Computed values

## CuZn (Fd3̄m)
PBEsol results
unit cell volume (16 atoms): 198.3 Å³
volume per atom: 12.40 Å³

## MoO₂ (P2₁)
r2SCAN results
unit cell volume (Z = 6): 193.5 Å³

## Sc4PAsBi2 (P2/m)
PBEsol results
volume of the unit cell (8 atoms): 178.1 Å³

## CsO₆Te₂ (R3̄m)
r2SCAN+D4 results
volume of the unit cell (hexagonal axes): 846.3 Å³
number of formula units Z: 6
volume per atom: 15.67 Å³

## La2S3 (Pnma)
r2SCAN+rVV10 results
conventional cell volume (20 atoms): 498.8 Å³

## Ca2MnSbO6 (P-1)
r2SCAN+U+rVV10 results
unit cell volume (20 atoms): 232.4 Å³

## Co3Ag4Cu (P2/m)
SevenNet-0 (machine-learned potential) results
unit-cell volume: 118.5 Å³
number of atoms in the cell: 8
volume per atom: 14.81 Å³

## CaCd₄Sb₄Sr (C2/m)
PBEsol results
conventional cell volume: 575.1 Å³
number of formula units Z: 2
volume per atom: 28.76 Å³

## InN₄Sc₂Y (P4mm)
HSE06 results
unit cell volume: 100.1 Å³
number of atoms in the cell: 8

## O₆PbRu₂Sn (P4/mmm)
MACE-MPA-0 (machine-learned potential) results
unit cell volume: 127.7 Å³
number of atoms in the cell: 10

## NbWIrO9 (P3m1)
r2SCAN results
volume of the conventional unit cell: 166.0 Å³
number of atoms in the cell: 12

## P₂Pb₂Se₆Sn (P3)
PBEsol results
cell volume V: 302.1 Å³
number of formula units Z: 1
volume per atom: 27.46 Å³

## lonsdaleite Ge
PBEsol results
cell volume: 91.29 Å³
number of atoms in the cell: 4

## Ag₂LaZn (C2/c)
PBEsol results
unit-cell volume (16 atoms): 336.1 Å³

## PdSnSr₂ (Amm2)
r2SCAN results
unit cell volume (Z = 2): 257.6 Å³

## ferroelectric LiO₃Ta
PET-OMat-S (machine-learned potential) results
cell volume (hexagonal axes, Z = 6): 324.8 Å³
volume per atom: 10.83 Å³

## CuHg₂Pd₄Sn (Cmmm)
r2SCAN results
unit-cell volume (Z = 2): 265.1 Å³

## Cr4AgZnTe8 (F-43m)
r2SCAN results
unit cell volume (Z = 4): 1501 Å³

## Co₂Ta (Fd3̄m)
PBEsol results
cell volume V (Z = 8): 292.5 Å³

## AcF₃ (P6₃/mmc)
r2SCAN results
unit-cell volume: 121.1 Å³
number of atoms in the cell: 8

## CGe₃Pb₂Si₂ (Cm)
r2SCAN results
unit cell volume: 365.4 Å³
number of atoms in the cell: 16

## Al₃InO₆ (C2/m)
MACE-MPA-0 (machine-learned potential) results
cell volume V: 221.5 Å³
number of formula units Z: 2
volume per atom: 11.07 Å³

## orthorhombic Bi₂S₃
r2SCAN results
cell volume V (20 atoms): 521.2 Å³
volume per atom: 26.06 Å³

## NiRu₂Zn (P4/mmm)
MACE-MPA-0 (machine-learned potential) results
volume of the unit cell (Z = 1): 52.25 Å³